Li3NaSiO4 in I4/m was studied in r2SCAN, where its conventional cell volume equals 717.8 Å³ and its number of atoms in the cell equals 72. Within PBEsol, InSc2N3 in P-3m1 is found to have a conventional cell volume (6 atoms) of 69.57 Å³ and a volume per atom of 11.60 Å³. Ag3FeF7 in Cmmm was studied in PET-OMat-S (machine-learned potential), where its conventional cell volume equals 328.3 Å³ and its number of formula units Z equals 2. Zr2NTe in Pmm2 was studied in PBE, where its conventional cell volume (Z = 1) equals 73.39 Å³. Al3Cu in C2/m was studied in EAM (force field), where its conventional cell volume (Z = 2) equals 124.2 Å³. Sn3AuBa in I4mm was studied in LDA, where its conventional cell volume equals 272.3 Å³ and its number of formula units Z equals 2. CuTi4C2 in Cmcm was studied in r2SCAN, where its conventional cell volume (Z = 4) equals 353.4 Å³. Within r2SCAN, V2La5KO13 in C2/m is found to have a conventional cell volume (84 atoms) of 1331 Å³ and a volume per atom of 15.84 Å³. Zn2PAs3 in Cmc21 was studied in PBEsol, where its conventional cell volume equals 512.8 Å³ and its number of atoms in the cell equals 24. Within r2SCAN, KNaBe2P2 in P21/m is found to have a conventional cell volume (12 atoms) of 257.6 Å³. SnRh2BaGe in I4mm was studied in r2SCAN, where its conventional cell volume (Z = 2) equals 229.3 Å³ and its volume per atom equals 22.93 Å³. PdNb2 in I4/mcm was studied in r2SCAN+D3(BJ)-ATM, where its conventional cell volume equals 207.4 Å³ and its number of formula units Z equals 4. Within MACE-MPA-0 (machine-learned potential), Ru2PbBaO6 in P4/mmm is found to have a conventional cell volume (10 atoms) of 131.4 Å³. Within PBE, Mn5Si3-type Zr5Si3 in P63/mcm is found to have a conventional cell volume (16 atoms) of 309.3 Å³. Cu2K3O4 in Cmcm was studied in HSE06, where its conventional cell volume equals 602.6 Å³ and its number of formula units Z equals 4. Within r2SCAN, Al7Pt4Lu3 in Immm is found to have a conventional cell volume of 497.0 Å³ and a number of atoms in the cell of 28.